Computed values

rhombohedral ScYAl₂N₄ in R3m was studied in PBEsol on HSE06 bands with spin–orbit coupling, where its one-third of the trace of the electron mobility tensor at 300 K equals 311.2 cm²/Vs, its basal-plane component of the electron mobility tensor at 300 K equals 339.2 cm²/Vs, its μe,∥c (300 K) equals 255.3 cm²/Vs, its isotropically averaged hole mobility (T = 300 K) equals 276.0 cm²/Vs, its μh in the basal plane at 300 K equals 170.7 cm²/Vs and its out-of-plane (c-axis) hole mobility at 300 K equals 486.5 cm²/Vs.
Within r²SCAN+rVV10, CrVO(PO4) in C2/c is found to have a crystallographic density Dx of 4.10 g cm⁻³, an energy relative to the most stable decomposition products of 19 meV/atom and a cohesion energy of 5.80 eV per atom.
Within LDA, a neutral Se vacancy (site 3 of 3) in Sb4Te3Se3 in P1 (30-atom cell, from the pure elements) is found to have a formation energy of 1.9 eV.
rhombohedral LiSn(CN₂)N in R3m was studied in r²SCAN, averaged at 300 K, where its direction-averaged hole mass equals 1.30 m_e.